Computed values

ScPS4 [P-1], P 2p core level, reference: CoP, in space group 62 by r²SCAN -> binding energy from the valence band top 130.89 eV, binding energy shift 1.39 eV, initial state part of the shift 0.22 eV, screening part of the shift 1.17 eV
barium tin oxide Ba2Sn3O8 [C2/m], Sn 3d core electrons, reference: white tin, in space group 141 by r²SCAN -> binding energy from the valence band top 484.47 eV, binding energy shift -0.43 eV, initial state part of the shift -2.33 eV, screening part of the shift 1.90 eV